Calculated properties

[PBEsol, harmonic] BaPd₂Sb₂ (I4/mmm, no. 139): lowest zone-centre optic phonon wavenumber calculated with PBEsol (negative when imaginary) = -42 cm^-1, ω_max(Γ) (PBEsol, no NAC) = 172 cm^-1, lowest phonon frequency at cell-doubling q-points (PBEsol, negative if imaginary) = -38 cm^-1, GGA-PBEsol frequency of the leading phonon instability (negative, 0 if absent) = -42 cm^-1, PBEsol highest phonon frequency ω_max = 172 cm^-1
[r2SCAN+rVV10] ClHfInS₄ (Pmmn, no. 59): electron effective mass = 0.60 m_e
[r2SCAN+rVV10] Cl₃InMg (Cmcm, no. 63): E_f = -1.7 eV per atom
[DFT (r2SCAN)] AlH₄Th₂ (I4/mcm, no. 140): density = 8.66 g/cm^3, energy relative to competing phases = 39 meV per atom, density of states at the Fermi level = 0.21 per eV per atom